DFT results

NiLuBC [P4/nmm, tetragonal] by r²SCAN => conventional cell volume 90.80 Å³, number of atoms in the cell 8
FeScB2O6 [R-3, rhombohedral] by HSE (remark: not the ground state) => unit cell volume (hexagonal axes) 284.7 Å³, number of atoms in the cell 30, volume per atom 9.492 Å³